DFT results

Task: estimate the LDA+SOC result for Pd6MnTi in P4/mmm, tetragonal (remark: other calculations of this phase find no net moment).
Answer: total magnetic moment per formula unit 4.08 μB

Q: What does r2SCAN+rVV10 give for Y2MgH8 in I4/mmm?
A: The total magnetic moment per formula unit is 0.00 μB.

Q: What does r²SCAN give for low-temperature phase BiMn in P6_3/mmc, hexagonal?
A: The total magnetic moment per formula unit is 3.95 μB.

Q: What does GGA-PBE give for Heusler PbPd2Tm (remark: 4f moments left out)?
A: The total magnetic moment per formula unit is 0.00 μB.

Q: What does r2SCAN+rVV10 give for InSnCl3 in Pnma?
A: The total magnetic moment per formula unit is 0.00 μB.

Q: What does r2SCAN+rVV10 give for PbO in Pmn2_1, orthorhombic?
A: The total magnetic moment per formula unit is 0.00 μB.

Q: What does r2SCAN+D4 give for Fe3P in I-4, tetragonal?
A: The total magnetic moment per formula unit is 6.91 μB.

Q: What does r²SCAN give for GaZn2Li in Pmmn, orthorhombic?
A: The total magnetic moment per formula unit is 0.00 μB.

Q: What does r²SCAN give for La2RhPtSi4 in Amm2?
A: The total magnetic moment per formula unit is 0.7 μB.

Task: estimate the GGA-PBE result for Co6Mn11Y2C3 in R-3m, rhombohedral (remark: another spin order may be lower).
Answer: total magnetic moment per formula unit 13.27 μB

Q: What does GGA-PBE give for WNbK2O6 in Fm-3m, cubic?
A: The total magnetic moment per formula unit is 0.00 μB.

Q: What does r2SCAN+rVV10 give for MgSb2SiTe6 in P-3, trigonal?
A: The total magnetic moment per formula unit is 0.00 μB.

Task: estimate the r²SCAN result for W2B in Cmcm, orthorhombic.
Answer: total magnetic moment per formula unit 0.00 μB

Q: What does r²SCAN give for NaSbS2 in P1, triclinic?
A: The total magnetic moment per formula unit is 0.00 μB.

Task: estimate the r2SCAN+rVV10 result for Rb3Sb7 in R-3, rhombohedral.
Answer: total magnetic moment per formula unit 0.00 μB

Task: estimate the r²SCAN result for RuCaF6 in R-3, rhombohedral.
Answer: total magnetic moment per formula unit 2.0 μB